Calculated properties

r2SCAN gives Ni2 Sc1 Sn2 Zr1 in R3m, rhombohedral an average atomic basin volume of scandium from Bader analysis of 11.6 Å^3, an average atomic basin volume of zirconium from Bader analysis of 15.1 Å^3, an average atomic basin volume of nickel from Bader analysis of 18.0 Å^3 and an average atomic basin volume of tin from Bader analysis of 26.2 Å^3.

PET-MAD-S 1.6 (machine-learned potential) gives Ge2 Pb1 S1 Se2 in P-3m1, trigonal (remark: without LO-TO splitting) a top zone-centre optical mode of 202 cm^-1.

HSE06 gives Tl2MnBr4Cl2 in I4/mmm a calculated E_g of 1.08 eV.

r²SCAN+U predicts that Ca1 O9 P2 V2 in Pnma, orthorhombic has a N_v at 300 K of 1.6e+20 per cm³, a separation of the two highest valence bands in the VBM spin channel of 0.00 eV and an energy separation between the spin-up and spin-down valence-band maxima of 2.35 eV.